Simulation summary

CuNbF6 (Fm-3m), (100) surface, ending in F over CuNbF4, from the bulk band edges by DFT-r2SCAN -> E_vac − E_CBM 4.49 eV
La2Ni3IrGa4 (P-4m2) by DFT-r2SCAN -> Ir 5d orbital occupancy per atom 8.0, iridium 5d band centre (filled states only, Fermi level at zero) -2.85 eV, Ga 4s orbital occupancy per atom 1.2, gallium 4s band centre (filled states only, Fermi level at zero) -6.69 eV, Ga 4p orbital occupancy per atom 2.3, gallium 4p band centre (filled states only, Fermi level at zero) -2.94 eV